DFT results

formula	symmetry	method	result
Ba4AmO5	I4	r2SCAN	average volume per atom 20.3 A^3/atom
fluorite-type NiSi2 (110)/cubic TiN (100) stack	-	r2SCAN+rVV10	separation work 1.48 J m⁻²; smallest cross-interface atomic separation 2.69 angstrom; junction contact potential 1.86 eV